According to rev-vdW-DF2, SnTiPtSe$_{6}$ in #163 has a volume of the conventional unit cell of 424.5 Å³ and a number of atoms in the cell of 18.